DFT results

MgZnSnSe4 (space group I-4), free carriers (electrons) by r2SCAN + SOC => highest power factor over relaxation time (with a coefficient of at least 100 microvolt per K, 300 K) 1.8 ×10¹⁰ W/(m K² s), highest power factor over relaxation time (with a coefficient of at least 100 microvolt per K, 600 K) 5.2 ×10¹⁰ W/(m K² s), highest power factor over relaxation time (with a coefficient of at least 100 microvolt per K, 900 K) 24 ×10¹⁰ W/(m K² s)
Ga3BN4 (space group Cm), p-type conduction by r2SCAN + SOC => highest power factor over relaxation time (300 K) 5.8 ×10¹⁰ W/(m K² s), highest power factor over relaxation time (600 K) 24 ×10¹⁰ W/(m K² s), highest power factor over relaxation time (900 K) 49 ×10¹⁰ W/(m K² s)
C4H9NaO7 (space group P-1), free carriers (electrons) by r2SCAN + SOC => highest power factor over relaxation time (300 K) 5.7 ×10¹⁰ W/(m K² s), highest power factor over relaxation time (600 K) 9.5 ×10¹⁰ W/(m K² s), highest power factor over relaxation time (900 K) 9.9 ×10¹⁰ W/(m K² s)
Al2GeO4F2 (space group Pnma), electrons by r2SCAN + SOC => highest power factor over relaxation time (300 K) 2.8 ×10¹⁰ W/(m K² s), highest power factor over relaxation time (600 K) 7.7 ×10¹⁰ W/(m K² s), highest power factor over relaxation time (900 K) 14 ×10¹⁰ W/(m K² s)
wurtzite zinc oxide (space group P63mc), p-type conduction by r2SCAN + SOC (remark: The undoped crystal's own electrons and holes change the coefficient by 10 μV/K or more up to 10¹⁸ per cm³ at 900 K, and the second set's often at heavier doping and lower temperature too. Those values hang on the gap, and on giving electrons and holes the same relaxation time. r2SCAN usually makes a gap too narrow. HSE06 gives these bands a gap of 2.52 eV) => highest power factor over relaxation time (with a coefficient of at least 100 microvolt per K, 300 K) 12 ×10¹⁰ W/(m K² s)
Ba2MgBi2 (space group Cmc21), p-type conduction by r2SCAN + SOC (remark: The undoped crystal's own electrons and holes change the coefficient by 10 μV/K or more up to 10¹⁸ per cm³ at 600 K and up to 10¹⁹ at 900 K, and the second set's often at heavier doping and lower temperature too. Those values hang on the gap, and on giving electrons and holes the same relaxation time. r2SCAN usually makes a gap too narrow. HSE06 gives these bands a gap of 0.47 eV) => highest power factor over relaxation time (300 K) 4.6 ×10¹⁰ W/(m K² s), highest power factor over relaxation time (600 K) 12 ×10¹⁰ W/(m K² s), highest power factor over relaxation time (900 K) 18 ×10¹⁰ W/(m K² s)
CaCuSF (space group P4/nmm), electrons by HSE06 + SOC => highest power factor over relaxation time (300 K) 2.5 ×10¹⁰ W/(m K² s), highest power factor over relaxation time (600 K) 6.7 ×10¹⁰ W/(m K² s), highest power factor over relaxation time (900 K) 12 ×10¹⁰ W/(m K² s)
potassium magnesium hydride (space group Pm-3m), free carriers (electrons) by HSE06 + SOC => highest power factor over relaxation time (300 K) 2.5 ×10¹⁰ W/(m K² s), highest power factor over relaxation time (600 K) 6.9 ×10¹⁰ W/(m K² s), highest power factor over relaxation time (900 K) 12 ×10¹⁰ W/(m K² s)
indium oxyhydroxide (space group Pmn21), p-type conduction by HSE06 + SOC => highest power factor over relaxation time (300 K) 20 ×10¹⁰ W/(m K² s), highest power factor over relaxation time (600 K) 50 ×10¹⁰ W/(m K² s), highest power factor over relaxation time (900 K) 60 ×10¹⁰ W/(m K² s)
AgHgSbSe2 (space group P21/m), p-type conduction by HSE06 + SOC => highest power factor over relaxation time (300 K) 6.6 ×10¹⁰ W/(m K² s), highest power factor over relaxation time (600 K) 24 ×10¹⁰ W/(m K² s), highest power factor over relaxation time (900 K) 44 ×10¹⁰ W/(m K² s)
SrAlH5 (space group Pbcm), p-type conduction by r2SCAN + SOC => highest power factor over relaxation time (300 K) 25 ×10¹⁰ W/(m K² s), highest power factor over relaxation time (600 K) 49 ×10¹⁰ W/(m K² s), highest power factor over relaxation time (900 K) 62 ×10¹⁰ W/(m K² s)
ScAl7N8 (space group Cm), holes by HSE06 + SOC => highest power factor over relaxation time (300 K) 14 ×10¹⁰ W/(m K² s), highest power factor over relaxation time (600 K) 22 ×10¹⁰ W/(m K² s), highest power factor over relaxation time (900 K) 25 ×10¹⁰ W/(m K² s)
Hg2As3Br (space group C2/c), p-type conduction by r2SCAN + SOC (remark: The undoped crystal's own electrons and holes change the coefficient by 10 μV/K or more up to 10¹⁸ per cm³ at 900 K, and the second set's often at heavier doping and lower temperature too. Those values hang on the gap, and on giving electrons and holes the same relaxation time. r2SCAN usually makes a gap too narrow. HSE06 gives these bands a gap of 1.45 eV) => highest power factor over relaxation time (300 K) 20 ×10¹⁰ W/(m K² s), highest power factor over relaxation time (600 K) 43 ×10¹⁰ W/(m K² s), highest power factor over relaxation time (900 K) 54 ×10¹⁰ W/(m K² s)
ErCuPb (space group P63mc), electrons by r2SCAN + SOC (remark: The undoped crystal's own electrons and holes change the coefficient by 10 μV/K or more up to 10²¹ per cm³ at 300 K, up to 10²¹ at 600 K and up to 10²¹ at 900 K, and the second set's often at heavier doping and lower temperature too. Those values hang on the overlap, and on giving electrons and holes the same relaxation time. r2SCAN can close a real gap. In the DFT code and without spin-orbit coupling, HSE06 gives these bands no gap) => highest power factor over relaxation time (300 K) 1.9 ×10¹⁰ W/(m K² s), highest power factor over relaxation time (600 K) 7.8 ×10¹⁰ W/(m K² s), highest power factor over relaxation time (900 K) 16 ×10¹⁰ W/(m K² s)
orthorhombic perovskite sodium tantalate (space group Pnma), free carriers (electrons) by r2SCAN + SOC => highest power factor over relaxation time (with a coefficient of at least 100 microvolt per K, 300 K) 22 ×10¹⁰ W/(m K² s)
Li2AuIn (space group F-43m), electrons by r2SCAN + SOC (remark: The undoped crystal's own electrons and holes change the coefficient by 10 μV/K or more up to 10²¹ per cm³ at 300 K, up to 10²¹ at 600 K and up to 10²¹ at 900 K, and the second set's often at heavier doping and lower temperature too. Those values hang on the overlap, and on giving electrons and holes the same relaxation time. r2SCAN can close a real gap. HSE06 gives these bands no gap) => highest power factor over relaxation time (300 K) 0.011 ×10¹⁰ W/(m K² s), highest power factor over relaxation time (600 K) 0.051 ×10¹⁰ W/(m K² s), highest power factor over relaxation time (900 K) 0.12 ×10¹⁰ W/(m K² s)
SnSiP3 (space group Pnma), electrons by r2SCAN + SOC (remark: The undoped crystal's own electrons and holes change the coefficient by 10 μV/K or more up to 10²¹ per cm³ at 300 K, up to 10²¹ at 600 K and up to 10²¹ at 900 K, and the second set's often at heavier doping and lower temperature too. Those values hang on the overlap, and on giving electrons and holes the same relaxation time. r2SCAN can close a real gap. HSE06 gives these bands no gap) => highest power factor over relaxation time (300 K) 0.033 ×10¹⁰ W/(m K² s), highest power factor over relaxation time (600 K) 0.10 ×10¹⁰ W/(m K² s), highest power factor over relaxation time (900 K) 0.24 ×10¹⁰ W/(m K² s)
Cu4TiS4 (space group I-42m), p-type conduction by r2SCAN + SOC => highest power factor over relaxation time (300 K) 20 ×10¹⁰ W/(m K² s), highest power factor over relaxation time (600 K) 38 ×10¹⁰ W/(m K² s), highest power factor over relaxation time (900 K) 43 ×10¹⁰ W/(m K² s)
CdIn4P4S (space group R3m), p-type conduction by r2SCAN + SOC (remark: The undoped crystal's own electrons and holes change the coefficient by 10 μV/K or more up to 10¹⁸ per cm³ at 900 K, and the second set's often at heavier doping and lower temperature too. Those values hang on the gap, and on giving electrons and holes the same relaxation time. r2SCAN usually makes a gap too narrow. HSE06 gives these bands a gap of 1.28 eV) => highest power factor over relaxation time (300 K) 5.3 ×10¹⁰ W/(m K² s), highest power factor over relaxation time (600 K) 12 ×10¹⁰ W/(m K² s)
SrTeS2 (space group C2/c), electrons by r2SCAN + SOC (remark: The undoped crystal's own electrons and holes change the coefficient by 10 μV/K or more up to 10¹⁸ per cm³ at 900 K, and the second set's often at heavier doping and lower temperature too. Those values hang on the gap, and on giving electrons and holes the same relaxation time. r2SCAN usually makes a gap too narrow. HSE06 gives these bands a gap of 1.45 eV) => highest power factor over relaxation time (with a coefficient of at least 100 microvolt per K, 300 K) 5.9 ×10¹⁰ W/(m K² s), highest power factor over relaxation time (with a coefficient of at least 100 microvolt per K, 600 K) 40 ×10¹⁰ W/(m K² s)
MgHg3Te4 (space group P-43m), holes by HSE06 + SOC => highest power factor over relaxation time (300 K) 5.4 ×10¹⁰ W/(m K² s), highest power factor over relaxation time (600 K) 15 ×10¹⁰ W/(m K² s), highest power factor over relaxation time (900 K) 30 ×10¹⁰ W/(m K² s)
Cs2Al2Si3O10 (space group Fdd2), free carriers (electrons) by HSE06 + SOC => highest power factor over relaxation time (300 K) 2.8 ×10¹⁰ W/(m K² s), highest power factor over relaxation time (600 K) 7.7 ×10¹⁰ W/(m K² s), highest power factor over relaxation time (900 K) 14 ×10¹⁰ W/(m K² s)
LuHCl (space group R-3m), free carriers (electrons) by HSE06 + SOC => highest power factor over relaxation time (300 K) 3.1 ×10¹⁰ W/(m K² s), highest power factor over relaxation time (600 K) 9.1 ×10¹⁰ W/(m K² s), highest power factor over relaxation time (900 K) 15 ×10¹⁰ W/(m K² s)
hexagonal RbZnF3 (space group P63/mmc), holes by r2SCAN + SOC (remark: The holes are so heavy that they may hop rather than move in bands, which the calculation assumes) => highest power factor over relaxation time (300 K) 19 ×10¹⁰ W/(m K² s), highest power factor over relaxation time (600 K) 22 ×10¹⁰ W/(m K² s), highest power factor over relaxation time (900 K) 22 ×10¹⁰ W/(m K² s)
Bi3AsS6 (space group P21/m), p-type conduction by HSE06 + SOC => highest power factor over relaxation time (300 K) 10 ×10¹⁰ W/(m K² s), highest power factor over relaxation time (600 K) 15 ×10¹⁰ W/(m K² s), highest power factor over relaxation time (900 K) 19 ×10¹⁰ W/(m K² s)
Bi2Se2S (space group R3m), free carriers (electrons) by HSE06 + SOC => highest power factor over relaxation time (300 K) 2.1 ×10¹⁰ W/(m K² s), highest power factor over relaxation time (600 K) 6.6 ×10¹⁰ W/(m K² s), highest power factor over relaxation time (900 K) 12 ×10¹⁰ W/(m K² s)
ZrOSe (space group P213), holes by r2SCAN + SOC => highest power factor over relaxation time (300 K) 6.4 ×10¹⁰ W/(m K² s), highest power factor over relaxation time (600 K) 17 ×10¹⁰ W/(m K² s), highest power factor over relaxation time (900 K) 30 ×10¹⁰ W/(m K² s)
BaSr3Sn2 (space group Pmc21), p-type conduction by r2SCAN + SOC (remark: The undoped crystal's own electrons and holes change the coefficient by 10 μV/K or more up to 10¹⁹ per cm³ at 600 K and up to 10²⁰ at 900 K, and the second set's often at heavier doping and lower temperature too. Those values, of which some even have their sign reversed, hang on the gap, and on giving electrons and holes the same relaxation time. r2SCAN usually makes a gap too narrow) => highest power factor over relaxation time (300 K) 6.7 ×10¹⁰ W/(m K² s), highest power factor over relaxation time (600 K) 13 ×10¹⁰ W/(m K² s)
Ag2CdGeTeSe3 (space group Cm), free carriers (electrons) by HSE06 + SOC => highest power factor over relaxation time (with a coefficient of at least 100 microvolt per K, 600 K) 3.3 ×10¹⁰ W/(m K² s), highest power factor over relaxation time (with a coefficient of at least 100 microvolt per K, 900 K) 6.8 ×10¹⁰ W/(m K² s)
BaSn2O2(OH)2 (space group P21/m), p-type conduction by HSE06 + SOC => highest power factor over relaxation time (300 K) 7.2 ×10¹⁰ W/(m K² s), highest power factor over relaxation time (600 K) 15 ×10¹⁰ W/(m K² s), highest power factor over relaxation time (900 K) 21 ×10¹⁰ W/(m K² s)
silver orthoborate (space group R-3c), free carriers (electrons) by r2SCAN + SOC => highest power factor over relaxation time (300 K) 3.2 ×10¹⁰ W/(m K² s), highest power factor over relaxation time (600 K) 8.8 ×10¹⁰ W/(m K² s), highest power factor over relaxation time (900 K) 16 ×10¹⁰ W/(m K² s)
SrBiO3 (space group C2/m), free carriers (electrons) by r2SCAN + SOC (remark: The undoped crystal's own electrons and holes change the coefficient by 10 μV/K or more up to 10¹⁸ per cm³ at 600 K and up to 10¹⁹ at 900 K, and the second set's often at heavier doping and lower temperature too. Those values hang on the gap, and on giving electrons and holes the same relaxation time. r2SCAN usually makes a gap too narrow. HSE06 gives these bands a gap of 0.97 eV) => highest power factor over relaxation time (with a coefficient of at least 100 microvolt per K, 300 K) 3.9 ×10¹⁰ W/(m K² s), highest power factor over relaxation time (with a coefficient of at least 100 microvolt per K, 600 K) 15 ×10¹⁰ W/(m K² s), highest power factor over relaxation time (with a coefficient of at least 100 microvolt per K, 900 K) 37 ×10¹⁰ W/(m K² s)